We ran r2SCAN+rVV10 on C13H12Br2N2Zn (space group P-1, #2) and found that its calculated band gap is 1.87 eV.

We ran HSE06 on Al3CsO21Se8 (space group P-62c, #190) and found that its calculated band gap is 4.98 eV.

We ran HSE06 on AlCa5Cd4 (space group P4/mmm, #123) and found that its calculated band gap is 0.00 eV.

We ran HSE06 on NiO3PScSr2 (space group P4/nmm, #129) and found that its calculated band gap is 0.00 eV. In the lab, it shows a band gap of 0 eV (a metal, no gap).

When NiPd5 (space group P-62m, #189) is calculated with r2SCAN, the calculated band gap is 0.00 eV.

We ran r2SCAN on InNi3Sn2 (space group P6/mmm, #191) (+3% biaxial strain in the (0001) plane) and found that its calculated band gap is 0.00 eV.

We ran PBEsol on HgIr3V2 (space group P4/mmm, #123) and found that its calculated band gap is 0.00 eV.

We ran HSE06 on La2O7Zr2 (space group C2/m, #12) and found that its calculated band gap is 5.64 eV.